First-principles data

RhRuLaSi$_2$ (I$\bar{4}$m2, No. 119) / r2SCAN meta-GGA / interband ε2 (0.5 eV) 21 / interband ε2 (0.75 eV) 26 / interband ε2 (1 eV) 22 / interband ε2 (1.25 eV) 15 / interband ε2 (1.5 eV) 15 / interband ε2 (2 eV) 17
Zr2Au6Al (C2/m) / r2SCAN meta-GGA / interband ε2 (3 eV) 16 / interband ε2 (5 eV) 12
Ti4Ir2Zn3 (C2/m) / r2SCAN meta-GGA / interband ε2 (0.5 eV) 52 / interband ε2 (0.75 eV) 40 / interband ε2 (1 eV) 32 / interband ε2 (1.25 eV) 32 / interband ε2 (1.5 eV) 29 / interband ε2 (2 eV) 19
molybdenum phosphide (MoP) (Pnma, No. 62) / r2SCAN meta-GGA / interband ε2 (3 eV) 15 / interband ε2 (5 eV) 13
Pt$_3$Ca$_4$Ge (Pmm2, No. 25) / r2SCAN meta-GGA / interband ε2 (3 eV) 9.9 / interband ε2 (5 eV) 5.7
Fe2TaIn (Fm-3m) / r2SCAN meta-GGA / interband ε2 (0.5 eV) 54 / interband ε2 (0.75 eV) 40 / interband ε2 (1 eV) 30 / interband ε2 (1.25 eV) 27 / interband ε2 (1.5 eV) 27 / interband ε2 (2 eV) 17
CuPtPdSc (F$\bar{4}$3m, No. 216) / r2SCAN meta-GGA / interband ε2 (3 eV) 12 / interband ε2 (5 eV) 9.2
K6PtAs2 (R-3m) / r²SCAN+rVV10 / interband ε2 (0.5 eV) 1.2 / interband ε2 (0.75 eV) 1.6 / interband ε2 (1 eV) 3.0 / interband ε2 (1.25 eV) 3.7 / interband ε2 (1.5 eV) 7.9 / interband ε2 (2 eV) 4.1
Co$_4$ZrSi$_2$ (P4$_2$/mnm, No. 136) / r2SCAN meta-GGA / interband ε2 (3 eV) 11 / interband ε2 (5 eV) 8.8
NiNbZrSi$_2$ (C2/m, No. 12) / r2SCAN meta-GGA / interband ε2 (3 eV) 16 / interband ε2 (5 eV) 11
Au$_4$YCa$_3$ (Im$\bar{3}$m, No. 229) / r2SCAN meta-GGA / interband ε2 (3 eV) 6.6 / interband ε2 (5 eV) 6.0
PdRhIrS₄ (Imma) / r2SCAN meta-GGA / interband ε2 (0.5 eV) 52 / interband ε2 (0.75 eV) 16 / interband ε2 (1 eV) 6.0 / interband ε2 (1.25 eV) 5.5 / interband ε2 (1.5 eV) 6.8 / interband ε2 (2 eV) 13
AlNiGd (P$\bar{6}$2m, No. 189) / r2SCAN meta-GGA / interband ε2 (3 eV) 13 / interband ε2 (5 eV) 7.1
Au$_6$Pd$_6$La (Immm, No. 71) / r2SCAN meta-GGA / interband ε2 (3 eV) 11 / interband ε2 (5 eV) 6.2
GaHf$_4$SiC$_2$ (P$\bar{6}$m2, No. 187) / r2SCAN meta-GGA / interband ε2 (3 eV) 13 / interband ε2 (5 eV) 8.2
SrRhIn2Al2 (Pmma) / r2SCAN meta-GGA / interband ε2 (3 eV) 14 / interband ε2 (5 eV) 7.4
InIr$_2$B (Imm2, No. 44) / r2SCAN meta-GGA / interband ε2 (0.5 eV) 13 / interband ε2 (0.75 eV) 22 / interband ε2 (1 eV) 23 / interband ε2 (1.25 eV) 26 / interband ε2 (1.5 eV) 23 / interband ε2 (2 eV) 19
Ni$_9$Ti$_2$Zr (R3m, No. 160) / r2SCAN meta-GGA / interband ε2 (3 eV) 20 / interband ε2 (5 eV) 8.2
CaMg3Zn8 (R3m) / r2SCAN meta-GGA / interband ε2 (0.5 eV) 147 / interband ε2 (0.75 eV) 102 / interband ε2 (1 eV) 59 / interband ε2 (1.25 eV) 44 / interband ε2 (1.5 eV) 41 / interband ε2 (2 eV) 27
InZn$_4$Rh$_5$ (P4/mmm, No. 123) / r2SCAN meta-GGA / interband ε2 (0.5 eV) 38 / interband ε2 (0.75 eV) 18 / interband ε2 (1 eV) 13 / interband ε2 (1.25 eV) 11 / interband ε2 (1.5 eV) 12 / interband ε2 (2 eV) 16
PtRh$_3$Ru$_3$ (P6$_3$/m, No. 176) / r2SCAN meta-GGA / interband ε2 (0.5 eV) 237 / interband ε2 (0.75 eV) 136 / interband ε2 (1 eV) 79 / interband ε2 (1.25 eV) 62 / interband ε2 (1.5 eV) 53 / interband ε2 (2 eV) 46